Simulation summary

HoNi2Si2 [#139]; r2SCAN; volume of the conventional unit cell 145.9 Å³; number of formula units Z 2
Nb2Os3Sn2 [#160]; r2SCAN; unit-cell volume (hexagonal axes, 21 atoms) 374.3 Å³
PbCl2-type EuF2; r2SCAN; volume of the unit cell (Z = 4) 176.4 Å³; volume per atom 14.70 Å³
ordered Ba0.5Sr0.5ZrO3 [#65]; MACE-MPA-0 (machine-learned potential); unit-cell volume (20 atoms) 299.7 Å³
CuAlP2Se6 [P31c]; r²SCAN+rVV10; unit-cell volume 461.0 Å³; number of atoms in the cell 20
Co3Ga [#221]; SevenNet-l3i5 (machine-learned potential); unit cell volume 46.42 Å³; number of formula units Z 1
Zr8Ga3Ge11BiTe [#38]; r2SCAN; unit cell volume (Z = 2) 916.8 Å³
Mg2CuZnO4 [#38]; MACE-MPA-0 (machine-learned potential); unit cell volume 203.9 Å³; number of atoms in the cell 16; volume per atom 12.74 Å³
Sc2O3 [#12]; r2SCAN; cell volume V 242.7 Å³; number of formula units Z 4
CoPtMn [#44]; PBEsol (remark: doubtful); unit cell volume 73.49 Å³; number of atoms in the cell 6
C4H12Br4FeAs [F-43m]; SevenNet-l3i5+D3(BJ) (machine-learned potential); conventional cell volume (88 atoms) 1260 Å³
Ge3S5 [#166]; r²SCAN+rVV10; cell volume (hexagonal axes) 467.0 Å³; number of atoms in the cell 24
CaCuZnGe2 [I-4m2]; r2SCAN; unit cell volume 179.8 Å³; number of atoms in the cell 10
LaCuGe2 [#63]; r2SCAN; unit cell volume (Z = 4) 320.9 Å³
Sr4NiRu3O12 [#229]; r²SCAN+U; cell volume 485.2 Å³; number of atoms in the cell 40; volume per atom 12.13 Å³
CsLi2YI6 [#1]; r²SCAN+rVV10; cell volume V (10 atoms) 421.3 Å³